Crystal & Symmetry & Method & Remark & Result \\
\hline
Na2CaZnF6 & P4/mmm & PET-MAD-S 1.6 (machine-learned potential) & - & cell volume 148.4 Å³; number of atoms in the cell 10; volume per atom 14.84 Å³ \\
LaSn$_{2}$ & I4$_{1}$/amd & MACE-MPA-0 (machine-learned potential) & - & cell volume (Z = 4) 370.5 Å³ \\
Ni$_{2}$Ge$_{3}$O$_{8}$ & C2/m & PET-OMat-S (machine-learned potential) & - & cell volume 276.5 Å³; number of formula units Z 2 \\
KRhO2 & P63/mmc & GGA-PBEsol & - & cell volume 99.79 Å³; number of formula units Z 2; volume per atom 12.47 Å³ \\
MgZnLa$_{2}$Al$_{2}$ & Immm & r2SCAN+SOC & - & cell volume 300.0 Å³; number of formula units Z 2 \\
CoRh$_{3}$As$_{4}$S$_{4}$ & R3 & r²SCAN & - & cell volume (hexagonal axes, Z = 3) 570.3 Å³; volume per atom 15.84 Å³ \\
PbFe$_{2}$HfO$_{6}$ & R32 & r²SCAN & - & cell volume (hexagonal axes) 349.9 Å³; number of formula units Z 3 \\
FePb2TaO6 & Fm-3m & GGA-PBE & not the ground state & cell volume (40 atoms) 526.9 Å³; volume per atom 13.17 Å³ \\
SrCaSn$_{2}$Te$_{2}$S$_{2}$ & P2/m & r2SCAN+SOC & - & cell volume 241.9 Å³; number of formula units Z 1; volume per atom 30.24 Å³ \\
Cu$_{2}$AlGaTe$_{4}$ & I$\bar{4}$ & r2SCAN+D3(BJ) & - & cell volume (16 atoms) 430.1 Å³ \\
CuSnAs$_{2}$ & I$\bar{4}$2d & HSE & - & cell volume (16 atoms) 383.4 Å³ \\
Sc2TaCu2P4 & P-3m1 & r²SCAN & - & cell volume (9 atoms) 147.9 Å³ \\